Simulation summary

- La2V5Sb3 (space group Amm2): r2SCAN+rVV10 (remark: the magnetic order is undecided) largest local moment 1.62 μ_B, μ_0M_s 0.02 T, abs(P(E_F)) 1 %